Computed values

compound  symmetry  functional  result
RuMnSe2  P-4m2  rVV10  conventional cell volume 82.96 Å³; number of atoms in the cell 4
Ti2PbBaO6  Pmm2  DFT-PBEsol  cell volume V 125.8 Å³; number of formula units Z 1
Os2MnO6  C2/m  DFT-r2SCAN  volume of the unit cell 179.3 Å³; number of formula units Z 2
CdAg2SiS2Se2  Fmm2  r2SCAN+rVV10  unit cell volume (Z = 4) 753.7 Å³
α-elemental tin  -  MACE-MPA-0 (machine-learned potential)  unit cell volume 286.4 Å³; number of atoms in the cell 8; volume per atom 35.79 Å³
ZnCdSn2O6  R3  SCAN  conventional cell volume (hexagonal axes, 30 atoms) 362.0 Å³
Bi3Au2CuCa6  Immm  optB88-vdW  unit cell volume (Z = 2) 643.7 Å³
ZrSSe  P3m1  PBE+D3(BJ)  conventional cell volume (Z = 1) 69.26 Å³